Task: estimate the GGA-PBE result for antiperovskite Sc3InB.
Answer: enthalpy of formation -0.41 eV atom⁻¹

Q: What does r²SCAN give for K3Nb3O6(BO3)2 in P31m?
A: The enthalpy of formation is -2.75 eV atom⁻¹.

Task: estimate the r²SCAN result for Cs2Sn3S6 in C2/m.
Answer: enthalpy of formation -0.79 eV atom⁻¹

Task: estimate the r²SCAN result for AgBiHf2O6 in Pmc21.
Answer: enthalpy of formation -2.59 eV atom⁻¹